First-principles data

At the PET-OMAD-S (machine-learned potential) level, SiPb (P6₃mc, #186) shows a unit cell volume of 118.1 Å³, a number of atoms in the cell of 4 and a volume per atom of 29.52 Å³.